NbGaSi in Cmcm
functional: r2SCAN
Vzz at the Nb nucleus: -3.11 ×10²¹ V/m²
η of the EFG at Nb: 0.26
absolute value of eQV_zz/h at the niobium nucleus: 24.1 MHz
highest NQR transition frequency for Nb: 3.99 MHz
Vzz at the Ga nucleus: -2.32 ×10²¹ V/m²
η of the EFG at Ga: 0.61